formula; space group; theory; result
intermetallic Nb₄W₅; #139; r2SCAN; "cell volume V 300.4 Å³; number of atoms in the cell 18"
Na₂AgCuI₄ (sodium silver copper iodide); #111; PBE; volume of the unit cell (8 atoms) 305.3 Å³